{"formula": "niobium disulfide/ML phosphorene", "xc": "r2SCAN+rVV10", "unrelaxed W_sep [J/m^2]": 0.348, "interfacial separation d_int [Å]": 3.28, "WF of the contact [eV]": 6.26, "change in vacuum level upon adsorption of the 2D material [eV]": -0.952}